1. C12H17NO7 (space group C2, #5): r2SCAN+rVV10 V_zz(N) -8.65 ×10²¹ V/m², asymmetry parameter of the electric field gradient at N 0.31, N quadrupolar coupling magnitude 4.28 MHz, highest ν_NQR(N) 3.54 MHz
2. RbTlHfBr6 (space group P-31c, #163): r2SCAN+rVV10 V_zz(Rb) 1.75 ×10²¹ V/m², asymmetry parameter of the electric field gradient at Rb 0.00, Rb quadrupolar coupling magnitude 5.64 MHz, highest ν_NQR(Rb) 2.82 MHz, V_zz(Tl) 5.92 ×10²¹ V/m², asymmetry parameter of the electric field gradient at Tl 0.00
3. YZrIn2 (space group Pmmm): DFT-r2SCAN V_zz(Y) -4.76 ×10²¹ V/m², asymmetry parameter of the electric field gradient at Y 0.67, V_zz(Zr) -5.37 ×10²¹ V/m², asymmetry parameter of the electric field gradient at Zr 0.45, Zr quadrupolar coupling magnitude 22.9 MHz, highest ν_NQR(Zr) 6.61 MHz
4. EuAtCl (space group Pnma, #62): r2SCAN+rVV10 V_zz(Cl) 1.30 ×10²¹ V/m², asymmetry parameter of the electric field gradient at Cl 0.75, Cl quadrupolar coupling magnitude 2.56 MHz, highest ν_NQR(Cl) 1.39 MHz
5. Sc3Ni2PdGa3 (space group P-62m, #189): DFT-r2SCAN V_zz(Ga) -5.62 ×10²¹ V/m², asymmetry parameter of the electric field gradient at Ga 0.91, Ga quadrupolar coupling magnitude 23.3 MHz, highest ν_NQR(Ga) 13.1 MHz
6. NbAuAl (space group P-6m2): DFT-r2SCAN V_zz(Nb) -16.2 ×10²¹ V/m², asymmetry parameter of the electric field gradient at Nb 0.00, Nb quadrupolar coupling magnitude 125 MHz, highest ν_NQR(Nb) 20.9 MHz, V_zz(Al) 2.14 ×10²¹ V/m², asymmetry parameter of the electric field gradient at Al 0.00
7. BaCaBiH (space group P4/nmm, #129): r2SCAN+rVV10 V_zz(Ba) 7.11 ×10²¹ V/m², asymmetry parameter of the electric field gradient at Ba 0.00, Ba quadrupolar coupling magnitude 40.6 MHz, highest ν_NQR(Ba) 20.3 MHz, V_zz(Ca) -0.33 ×10²¹ V/m², asymmetry parameter of the electric field gradient at Ca 0.00
8. MgHf (space group P4/nmm, #129): DFT-r2SCAN V_zz(Mg) -1.10 ×10²¹ V/m², asymmetry parameter of the electric field gradient at Mg 0.00, Mg quadrupolar coupling magnitude 5.30 MHz, highest ν_NQR(Mg) 1.59 MHz, V_zz(Hf) -2.55 ×10²¹ V/m², asymmetry parameter of the electric field gradient at Hf 0.00
9. TiPd14Ag (space group P4/mmm, #123): DFT-r2SCAN V_zz(Ti) -1.22 ×10²¹ V/m², asymmetry parameter of the electric field gradient at Ti 0.00, Ti quadrupolar coupling magnitude 7.26 MHz, highest ν_NQR(Ti) 1.56 MHz, V_zz(Ag) 1.47 ×10²¹ V/m², asymmetry parameter of the electric field gradient at Ag 0.00
10. ErNiGe2 (space group Cmcm, #63): DFT-r2SCAN V_zz(Ni) -1.22 ×10²¹ V/m², asymmetry parameter of the electric field gradient at Ni 0.07, Ni quadrupolar coupling magnitude 4.77 MHz, highest ν_NQR(Ni) 2.39 MHz
11. spinel cobalt rhodium oxide: r2SCAN+U V_zz(Co) 0.00 ×10²¹ V/m², V_zz(Rh) -2.32 ×10²¹ V/m², asymmetry parameter of the electric field gradient at Rh 0.00, V_zz(O) 0.097 ×10²¹ V/m², asymmetry parameter of the electric field gradient at O 0.00, O quadrupolar coupling magnitude 0.060 MHz
12. CaRh4O8 (space group R-3m, #166): DFT-r2SCAN V_zz(Ca) -1.24 ×10²¹ V/m², asymmetry parameter of the electric field gradient at Ca 0.00, Ca quadrupolar coupling magnitude 1.22 MHz, highest ν_NQR(Ca) 0.262 MHz
13. Co2Rh3Pt3 (space group Pmmm): DFT-r2SCAN V_zz(Co) 4.61 ×10²¹ V/m², Co quadrupolar coupling magnitude 46.8 MHz, highest ν_NQR(Co) 9.99 MHz
14. Cs2RbSn2Br7 (space group I4/mmm, #139): r2SCAN+rVV10 V_zz(Cs) -2.95 ×10²¹ V/m², asymmetry parameter of the electric field gradient at Cs 0.00, Cs quadrupolar coupling magnitude 0.245 MHz, highest ν_NQR(Cs) 0.052 MHz, V_zz(Rb) 0.54 ×10²¹ V/m², asymmetry parameter of the electric field gradient at Rb 0.00
15. C14H24Cu2O18 (space group P-1, #2): r2SCAN+rVV10 V_zz(Cu) -13.2 ×10²¹ V/m², asymmetry parameter of the electric field gradient at Cu 0.11, Cu quadrupolar coupling magnitude 70.1 MHz, highest ν_NQR(Cu) 35.1 MHz
16. sodium hexafluoroantimonate(V) (space group Fm-3m, #225): DFT-r2SCAN V_zz(Na) 0.00 ×10²¹ V/m², V_zz(Sb) 0.00 ×10²¹ V/m², V_zz(F) 15.9 ×10²¹ V/m², asymmetry parameter of the electric field gradient at F 0.00